DFT results

Calculations on WPdSi (space group Cm, monoclinic) with PET-OMAD-S (machine-learned potential) yield a unit-cell volume of 342.9 Å³ and a number of formula units Z of 8. Calculations on Hf3S4SeTe (space group P3m1, trigonal) with r2SCAN+D3(BJ) yield a unit-cell volume (Z = 1) of 215.1 Å³. With r²SCAN, we obtain for Ho5Tl3 (space group P6_3/mcm, hexagonal) a unit-cell volume (Z = 2) of 453.8 Å³. With AM05, we obtain for Sn2Ge5Si (space group Pm) a unit-cell volume of 413.6 Å³ and a number of atoms in the cell of 16. Calculations on Ag6BiSb (space group Pmm2, orthorhombic) with LDA yield a unit-cell volume of 150.8 Å³, a number of atoms in the cell of 8 and a volume per atom of 18.85 Å³. Calculations on Ba2YNbO6 (space group P4/mmm) with MACE-MPA-0+D3(BJ) (machine-learned potential) yield a unit-cell volume of 154.5 Å³ and a number of atoms in the cell of 10. Calculations on HfNb2AlC2 (space group P6_3/mmc, hexagonal) with r²SCAN yield a unit-cell volume (Z = 2) of 166.7 Å³. With LDA, we obtain for CsO4I (space group I4_1/amd, tetragonal) a unit-cell volume (Z = 4) of 461.2 Å³.